Calculated properties

Calculations on Ti2TaFe3 (space group P4/mmm) with r²SCAN yield a C11 of 300 GPa, a C12 of 104 GPa, a C13 of 87.4 GPa, a C33 of 316 GPa, a C44 of 75.3 GPa and a C66 of 75.7 GPa.

With r²SCAN, we obtain for BaCaAu2P2 (space group P-3m1) a C11 of 153 GPa, a C12 of 55.3 GPa, a C13 of 37.4 GPa, a C33 of 94.0 GPa, a C44 of 33.2 GPa and a C14 of 8.8 GPa.

Calculations on Sc9Te2 (space group Cmc21) with r²SCAN yield a C11 of 93.4 GPa, a C12 of 47.2 GPa, a C13 of 52.2 GPa, a C22 of 100 GPa, a C23 of 38.0 GPa and a C33 of 115 GPa.

With r²SCAN, we obtain for Mg2Pd9Sb (space group P4/mmm) a C11 of 177 GPa, a C12 of 135 GPa, a C13 of 136 GPa, a C33 of 175 GPa, a C44 of 71.2 GPa and a C66 of 66.3 GPa.

With r²SCAN, we obtain for ErAsTe (space group Pnma) a C11 of 130 GPa, a C12 of 55.7 GPa, a C13 of 38.2 GPa, a C22 of 133 GPa, a C23 of 38.4 GPa and a C33 of 122 GPa.

Calculations on PtAg5Zn6 (space group Immm) with r²SCAN yield a C44 of 68.6 GPa, a C55 of 6.2 GPa and a C66 of 61.3 GPa.

With r²SCAN, we obtain for Sr2Pt3In5 (space group Cmc21) a C11 of 117 GPa, a C12 of 67.5 GPa, a C13 of 63.8 GPa, a C22 of 118 GPa, a C23 of 55.2 GPa and a C33 of 95.2 GPa.

With r²SCAN, we obtain for Al8O5(BO4)(BO3)3 (space group C2/m) a C44 of 104 GPa, a C55 of 96.1 GPa, a C66 of 102 GPa, a C15 of -7.4 GPa, a C25 of 5.0 GPa and a C35 of -13.2 GPa.

With r²SCAN, we obtain for MnTiS3 (space group R-3) a C15 of 0.6 GPa.

With r²SCAN, we obtain for Nb2RuIr3 (space group Cmmm) a C44 of 97.0 GPa, a C55 of 205 GPa and a C66 of 220 GPa.

With r²SCAN, we obtain for Ti6O11(OH)2 (space group C2/m) a C44 of 61.0 GPa, a C55 of 32.4 GPa, a C66 of 14.5 GPa, a C15 of 21.3 GPa, a C25 of 10.8 GPa and a C35 of 22.8 GPa.

With r²SCAN+rVV10, we obtain for Ba4Rh2AuZn (space group P-6m2) a C11 of 53.4 GPa, a C12 of 37.1 GPa, a C13 of 6.6 GPa, a C33 of 25.4 GPa and a C44 of 1.1 GPa.

Calculations on C20H22N2NiO10S2 (space group P-1) with r²SCAN+rVV10 yield a C44 of 22.4 GPa, a C55 of 15.5 GPa, a C66 of 14.7 GPa, a C14 of 0.4 GPa, a C15 of -0.9 GPa and a C16 of -2.3 GPa.

With r²SCAN, we obtain for magnesium metastannate (space group R3c) a C11 of 314 GPa, a C12 of 121 GPa, a C13 of 107 GPa, a C33 of 288 GPa, a C44 of 102 GPa and a C14 of 2.4 GPa.

Calculations on LaRhIrAl5 (space group Imm2) with r²SCAN yield a C44 of 43.7 GPa, a C55 of 42.3 GPa and a C66 of 68.8 GPa.

With r²SCAN, we obtain for SrAg (space group Pnma) a C11 of 43.3 GPa, a C12 of 25.4 GPa, a C13 of 19.3 GPa, a C22 of 51.0 GPa, a C23 of 23.9 GPa and a C33 of 44.7 GPa.